r²SCAN+rVV10 run on SnSiS3 (No. 14) finished: hydrostatic bulk modulus = 17.2 GPa
DFT (r2SCAN) run on LaNiCuSn2 (No. 129) finished: bulk elastic modulus = 94 GPa